DFT results

formula & space group & functional & remark & result \\
\hline
MoPt6Ag & P4/mmm & DFT (r2SCAN) & - & net magnetic moment 0.00 μB/formula unit \\
Ca$_2$IrSr$_3$Zr & P4/nmm, no. 129 & DFT (r2SCAN) & - & net magnetic moment 0.65 μB per formula unit \\
NaNi(SO$_4$)F·2H$_2$O & P2$_1$/m, no. 11 & r2SCAN+U & - & net moment m per formula unit 0.00 μ_B \\
As$_4$Mn$_3$Rh & Pm, no. 6 & DFT (r2SCAN) & - & total spin moment 8.0 μB/formula unit \\
fluorite CdF$_2$ & - & rev-vdW-DF2 & - & net moment per formula unit 0.00 μB \\
Al$_3$GaO$_6$ & Pc, no. 7 & hybrid DFT (HSE06) & - & net magnetic moment 0.00 μB/formula unit \\
LiMnO$_4$P & Pc, no. 7 & r2SCAN+U & - & total magnetic moment per formula unit 0.00 μB \\
ScMg2Pt & Fm-3m & DFT (r2SCAN) & - & total spin moment per formula unit 0.00 μB \\
SrMn3V4O12 & C2/m & PBE+U & another spin order may be lower & total magnetic moment 5.0 μB/formula unit \\
Co$_3$Si$_5$Y$_2$ & C2/c, no. 15 & DFT-PBE & - & net magnetic moment 0.33 μB/formula unit \\
I$_2$Sn & Pmma, no. 51 & optB86b-vdW & - & net moment m per formula unit 0.00 μ_B \\
BaS$_3$Ti & Cmc2$_1$, no. 36 & DFT-PBE & - & net magnetic moment 0.00 μB per formula unit \\